C9H10AgNO2 in P21, no. 4 was studied in r2SCAN+rVV10, where its average electron effective mass equals 4.20 m_e. post-perovskite CaO3Pt (shear strain of +1.5% between the [100] and [010] directions) was studied in r²SCAN (remark: doubtful: the differences between the cells may be largely numerical noise or rounding), where its average electron effective mass equals 1.08 m_e. La2GeTiO6 in R-3 was studied in r²SCAN, where its average electron effective mass equals 0.74 m_e. Within rev-vdW-DF2, GeMgO3 in P21/m, no. 11 is found to have an average electron effective mass of 0.37 m_e. NaLiZn2I6 in Cm was studied in PBEsol, where its average electron effective mass equals 0.31 m_e. B2Cs2O6U in R-3m, no. 166 was studied in r2SCAN+U, where its average electron effective mass equals 2.70 m_e. Within r²SCAN, CoIrSi2V2 in P-4m2, no. 115 (in the unit cell of Nb2CoIrSi2) (remark: doubtful) is found to have an average electron effective mass of 0.44 m_e. CrO3V in P1, no. 1 was studied in r2SCAN+U, where its average electron effective mass equals 4.60 m_e.